r2SCAN run on La2Pt4AuSn3 (space group P-4m2) finished: mass density = 11.9 g cm⁻³
r2SCAN+rVV10 run on ZnAlSbSe (space group Pca21) finished: mass density = 4.75 g cm⁻³, decomposition energy ΔEd (compound minus competing phases) = 23 meV atom⁻¹, E_coh per atom = 3.24 eV/atom
r2SCANh run on Sr16Ca7NiTiW7O48 (space group P1) finished: mass density = 5.86 g cm⁻³, decomposition energy ΔEd (compound minus competing phases) = 33 meV atom⁻¹
r2SCAN+U run on CrVW2O8 (space group Cmmm) finished: mass density = 7.67 g cm⁻³
r2SCAN+D4 run on Sb2TeSe2 (space group Pnma) finished: mass density = 5.66 g cm⁻³, decomposition energy ΔEd (compound minus competing phases) = 22 meV atom⁻¹
r2SCAN+U run on YFeSc2O6 (space group Ibca) finished: mass density = 4.47 g cm⁻³, decomposition energy ΔEd (compound minus competing phases) = 84 meV atom⁻¹
r2SCAN run on Hf2NbHgB4 (space group P-6m2) finished: mass density = 11.58 g cm⁻³, decomposition energy ΔEd (compound minus competing phases) = 78 meV atom⁻¹, E_coh per atom = 6.31 eV/atom, electronic DOS g(EF) = 0.22 per eV per atom
r2SCAN+rVV10 run on amorphous Zn28.1In9.5W3Si2.6O56.7 (remark: a learned potential made the glass) finished: ρ = 5.941 g cm⁻³, Young modulus = 89.462 GPa, average cation CN = 4.665, mean nearest-neighbour bond distance = 2.008 Å, formation energy per atom = -1.796 eV/atom
r2SCAN run on YNbCo (space group I4/mmm) finished: mass density = 6.67 g cm⁻³, decomposition energy ΔEd (compound minus competing phases) = 160 meV atom⁻¹, E_coh per atom = 5.02 eV/atom, electronic DOS g(EF) = 0.81 per eV per atom
r2SCAN run on Mg2HfB6 (space group P6/mmm) finished: mass density = 5.55 g cm⁻³, decomposition energy ΔEd (compound minus competing phases) = 10 meV atom⁻¹, E_coh per atom = 5.69 eV/atom, electronic DOS g(EF) = 0.15 per eV per atom
r2SCAN+U+rVV10 run on BeTiCl4 (space group Cmcm) finished: mass density = 2.61 g cm⁻³
HSE06+D3 run on C7H8O2Te (space group P-1) finished: mass density = 2.109 g cm⁻³, average distance from each atom to its closest neighbor = 1.201 Å, lattice parameter a = 7.899 Å, lattice constant b = 8.032 Å, c-axis length = 8.068 Å, average Te-site bond length (2 nearest neighbors) = 2.047 Å
PBEsol run on Mn8CoNi3Al4 (space group P-43m), under uniaxial strain of -0.8% in the [110] direction (remark: doubtful) finished: mass density = 7.078 g cm⁻³, average distance from each atom to its closest neighbor = 2.454 Å, shortest Co–neighbor distance in the first coordination shell = 2.444 Å, longest center-to-vertex distance in the Co coordination polyhedron = 2.461 Å, mean strain normal to the load axis = 0.372 %
r2SCAN run on NiSn2 (space group Fm-3m) finished: mass density = 8.15 g cm⁻³, decomposition energy ΔEd (compound minus competing phases) = 11 meV atom⁻¹, E_coh per atom = 3.82 eV/atom, electronic DOS g(EF) = 0.37 per eV per atom
PBEsol run on Li2ZnGeS4 (space group Aem2) finished: mass density = 2.955 g cm⁻³, average distance from each atom to its closest neighbor = 2.267 Å, lattice parameter a = 7.886 Å, lattice constant b = 7.751 Å, c-axis length = 10.30 Å; vs experimental value: Li2ZnGeS4 (α, orthorhombic): density 2.922 g/cm³ (X-ray density)
r2SCAN run on VFe14Ge (space group Cmmm) finished: mass density = 7.89 g cm⁻³, decomposition energy ΔEd (compound minus competing phases) = 15 meV atom⁻¹, E_coh per atom = 4.67 eV/atom, electronic DOS g(EF) = 0.56 per eV per atom